| formula | symmetry | system | theory | remark | result | experiment |
|---|---|---|---|---|---|---|
| Br4CsFeK | P-1 | - | r2SCAN+U+rVV10 | - | magnetic transition temperature (MFA) 3.4 K; θ_CW -5.8 K; width of the magnon spectrum 0.59 meV; speed of the fastest magnons 0.55 km s⁻¹ | - |
| FO5PbSeV | Pbca | r2SCAN-optimized structure | r2SCANh | - | computed direct gap E_g^dir 3.78 eV | - |
| AmO6PdSr2 | P2_1/c | - | DFT-r2SCAN | - | NN Pd–O separation 2.02 Å; NN Am–O separation 2.15 Å; NN Sr–O separation 2.53 Å | - |
| CsRbThSrS4 | P2/m | - | DFT-HSE06 | - | computed lowest direct bandgap 3.201 eV | - |
| cristobalite-like GeSe2 | I-42d | - | DFT-r2SCAN | - | Ge rms vibrational amplitude per axis at 0 K 4.3 pm; Ge rms vibrational amplitude per axis at 300 K 11.3 pm; Se rms vibrational amplitude per axis at 0 K 4.8 pm; Se rms vibrational amplitude per axis at 300 K 13.0 pm | - |
| GaNiPdSr | R3m | - | DFT-r2SCAN | - | free-carrier plasma energy without interband screening 5.32 eV; minimum unscreened ħω_p over polarizations 2.26 eV; lowest plasmon frequency 10.85 eV; localised surface plasmon Q factor (−ε_1/ε_2) for 633 nm light 0.49; percentage of solar radiation absorbed by an opaque slab 38 %; light transmittance τ_v of a 10 nm layer 39 % | - |
| InNi4Sc | F-43m | - | DFT-r2SCAN | - | crystallographic density D_x 8.21 g/cm3; E_hull (compound itself excluded from the hull) -54 meV/atom; cohesive energy of the solid 4.57 eV per atom; DOS at the Fermi level 0.74 per eV per atom | - |
| KN6Zr5 | P-3m1 | - | isotropic Eliashberg theory in r2SCAN | - | T_c obtained from the isotropic Eliashberg equations with the r²SCAN functional 13.4 K | - |
| Au2Cu3 | I4/mmm | pressurized to 12 GPa | DFT-r2SCAN | - | lowest optical-branch frequency at the BZ center (negative for an imaginary mode) 91.44 cm^-1 | - |
| Cr5Ta3N4 | P4mm | - | DFT-HSE06 | - | computed E_g 0.0 eV | - |
| O6Pt3Sr | Cmmm | - | Boltzmann equation in r2SCAN | - | fraction of the phonon thermal conductivity carried by interband tunneling at 300 K (r2SCAN BTE) 0.34 %; lattice thermal conductivity anisotropy ratio κ_max/κ_min at 300 K (BTE, r2SCAN) 1.29; lattice thermal conductivity along the least conductive direction at 300 K (BTE, r2SCAN) 33.95 W/m-K; average frequency-normalised phonon linewidth at 300 K (Boltzmann transport, r2SCAN) 0.49 %; mean phonon thermal conductivity at 300 K calculated with the r2SCAN functional 38.5 W/m-K | - |
| LaLiS3Sr | Pnma | - | DFT-r2SCAN | - | electric field gradient V_zz at Li 0.071 ×10²¹ V/m²; EFG asymmetry parameter η at the Li site 0.51; magnitude of C_Q(Li) 0.068 MHz; highest ν_NQR(Li) 0.036 MHz; electric field gradient V_zz at Sr -1.48 ×10²¹ V/m²; EFG asymmetry parameter η at the Sr site 0.24 | - |
| ZnInGaSe4 | I-4 | - | r2SCAN+rVV10 | - | root mean square atomic displacement (Zn, ∥ c, 298 K) 0.122 Å; rms displacement of Zn perpendicular to c at 298 K 0.114 Å; root mean square atomic displacement (In, ∥ c, 298 K) 0.101 Å; rms displacement of In perpendicular to c at 298 K 0.113 Å; root mean square atomic displacement (Ga, ∥ c, 298 K) 0.105 Å; rms displacement of Ga perpendicular to c at 298 K 0.102 Å | - |
| GeO6PbSe | P312 | ε = +1.5% along [0001], all other strain components zero | DFT-HSE06 | - | computed lowest direct bandgap 3.869 eV; E_strain 1.105 meV/atom; σ (uniaxial, tension positive) 2.249 GPa | - |
| As5Ga6InSb2 | Imm2 | +2% biaxial strain parallel to (001) | HSEsol | - | cell volume per atom 25 A^3/atom | - |
| AlIn2Te4 | I-42m | neutral Al self-interstitial, 28-atom host supercell, chemical potentials taken from the elemental phases | DFT-r2SCAN | - | defect formation energy 1.4 eV | - |
| ordered W0.5Mo0.5Cr | P4/mmm | - | DFT-r2SCAN | - | electric field gradient V_zz at W -0.11 ×10²¹ V/m²; EFG asymmetry parameter η at the W site 0.00; electric field gradient V_zz at Mo -0.01 ×10²¹ V/m²; electric field gradient V_zz at Cr 0.02 ×10²¹ V/m² | - |
| Ge3Sn2C3 | P-6m2 | - | DFT-HSE06 | - | computed E_g 0.0 eV | - |
| cesium fluoride (100)/KTbS2(10-14) | - | - | r2SCAN+rVV10 with HSE06 band edges | 4f levels left out | valence band offset (CsF relative to KTbS2) -4.40 eV; conduction band offset (CsF relative to KTbS2) -0.190 eV | - |
| CuHgPaTe3 | P2_1/m | - | r2SCAN+rVV10 | - | computed min. direct gap (incl. SOC) 0.34 eV | - |
| Fe8Hf3Ta | R3m | - | DFT-r2SCAN | - | 5d orbital population per Hf atom (occupied states) 3.2; DOS-weighted average of E − E_F over occupied Hf 5d states -2.54 eV; 5d orbital population per Ta atom (occupied states) 4.0; DOS-weighted average of E − E_F over occupied Ta 5d states -2.61 eV; 3d orbital population per Fe atom (occupied states) 6.7; DOS-weighted average of E − E_F over occupied Fe 3d states -2.62 eV | - |
| MgO6VY2 | P2_1/c | - | r2SCAN+U and HSE06 | - | wavenumber of the most intense infrared band 341 cm^-1; maximum IR mode intensity 973 km/mol; total infrared absorption intensity 10347 km/mol; frequency of the highest polar LO mode 752 cm^-1 | - |
| AuInMgPd | F-43m | - | DFT-r2SCAN | - | Drude plasma energy ħΩ_p 8.07 eV; rms Fermi velocity ⟨v_F²⟩^(1/2) 12.5 ×10⁵ m/s; ρλ 9.47 ×10⁻¹⁶ Ω m² | - |
| NaBiHf2O6 | Imm2 | +1% uniaxial strain along [001] | DFT-PBEsol | - | E_strain 0.721 meV/atom; σ (uniaxial, tension positive) 1.760 GPa | - |
| C8H10N2 | P21/c | - | r2SCAN+D3(BJ) | doubtful: the result may have an error that comes from the set-up or the analysis | conduction-band effective mass 1.60 m_e | - |
| monoclinic HfO2 | P2_1/c | Nb–F complex (Nb_Hf–F_O) | DFT-HSE06 | - | association energy (energy cost of separating the pair) for Fermi level at the host's own trapped hole's level -0.34 eV; association energy (energy cost of separating the pair) for E_F at midgap -0.34 eV; association energy (energy cost of separating the pair) for neutral pair from neutral constituents 1.46 eV | - |
| Nowotny–Juza LiPZn | - | - | DFT-r2SCAN | - | root-mean-square displacement of Li along one axis at 0 K 0.085 Å; root-mean-square displacement of Zn along one axis at 0 K 0.046 Å; root-mean-square displacement of P along one axis at 0 K 0.048 Å | - |
| Ca2IrGe2 | C2/m | - | DFT-r2SCAN | - | computed E_g 0.0 eV | - |
| InMgZr | Amm2 | - | DFT-r2SCAN | - | Fermi-level density of states 0.38 per eV per atom | - |
| C16H8Br2N2 | Cc | - | r2SCAN+rVV10 | - | NN C–H separation 1.08 Å; NN C–N separation 1.16 Å; distance between nearest carbon atoms 1.34 Å; NN C–Br separation 1.87 Å | - |
| SrZn3Si | I4mm | - | DFT-HSE06 | - | lowest optical-branch frequency at the BZ center (negative for an imaginary mode) 102.0 cm^-1 | - |
| NiRe2O8·4H2O | P-1 | - | r2SCAN+U+rVV10 | - | energy above hull (E_hull) 0.0 meV/atom; crystallographic density D_x 4.22 g/cm3; formation energy E_f calculated with spin–orbit coupling (SOC) -1.389 eV per atom | Ni(ReO4)2(H2O)4 (phase not stated): density 3.95 g/cm³ |